Simulation summary

Sr(NO3)2 (Pa-3, cubic), (111) surface plane; r2SCAN; surface energy 0.26 J/m2
BeSiSb2 (I-42d, tetragonal), (211) surface plane; r2SCAN+rVV10 (remark: may be polar); surface energy 1.01 J/m2
MnIr3 (P6_3/mmc, hexagonal), (0001) surface plane; r2SCAN; surface energy 2.33 J/m2
TiP-type ZrAs (P6_3/mmc, hexagonal), (10-10) surface plane; r2SCAN+rVV10; surface energy 1.40 J/m2
BeH2 (I-42d, tetragonal), (110) surface plane, 13.9 Å film; r2SCAN+rVV10; surface energy 1.04 J/m2
1T-SiTe2 (P-3m1, trigonal), (0001) surface plane, terminated by Te over Si; r2SCAN+rVV10; surface energy 0.16 J/m2
W2B3 (R-3m), (10-17) surface; r2SCAN+rVV10; surface energy 3.95 J/m2
La2SiON2Cl2 (I-4, tetragonal), (101) surface plane; r2SCAN; surface energy 0.66 J/m2
Sr4Mg3Ag (P4/mmm, tetragonal), (001) surface plane, terminated by a half-occupied layer of Ag over Sr; r2SCAN; surface energy 0.58 J/m2
ordered Sn0.5Ge0.5Se (Pmc2_1, orthorhombic), (010) surface plane, terminated by Sn over 2 Se; r2SCAN+rVV10; surface energy 0.37 J/m2
Zr2Ti3Ge4 (P2_1/c, monoclinic), (21-1) surface plane; r2SCAN; surface energy 1.98 J/m2
Y4Au3Zn (P4/mmm, tetragonal), (110) surface plane, 7.5 Å film; r2SCAN; surface energy 1.12 J/m2
Cs2Si2Te2Se3 (P2_13, cubic), (100) surface plane; r2SCAN+rVV10; surface energy 0.20 J/m2
Sr3CdO4 (Cmmm, orthorhombic), (201) surface plane; r2SCAN; surface energy 0.59 J/m2
Rb2WBr6 (Fm-3m, cubic), (111) surface plane, 17.9 Å film; r2SCAN; surface energy 0.09 J/m2
YCu4Al (Cmmm, orthorhombic), (221) surface plane; r2SCAN; surface energy 1.62 J/m2
Ti3NbIn2N2 (P3m1, trigonal), (10-12) surface plane; PBEsol; surface energy 1.90 J/m2
Hf2Ga (I4/mcm, tetragonal), (110) surface plane; r2SCAN; surface energy 2.22 J/m2
Ba2LaCu2TaO8 (P4/mmm, tetragonal), (103) surface plane, terminated by a half-occupied layer of O over O; r2SCAN; surface energy 0.96 J/m2
TiVCrMn (P4mm, tetragonal), (110) surface plane, 10.2 Å film; HSE06 (remark: doubtful: it includes the strain energy of another functional's geometry); surface energy 3.04 J/m2
MnNi5 (Cmmm), (001) surface; r2SCAN; surface energy 2.50 J/m2
KAg2BiS3 (P-1, triclinic), (011) surface plane; r2SCAN+rVV10; surface energy 0.44 J/m2
Nb8Ir (I4/mmm, tetragonal), (100) surface plane, 14.5 Å film; vdW-DF2 (remark: doubtful: it includes the strain energy of another functional's geometry); surface energy 2.50 J/m2
EuGa (C2/m, monoclinic), (001) surface plane, 15.7 Å film; HISS (remark: doubtful: it includes the strain energy of another functional's geometry); surface energy 0.44 J/m2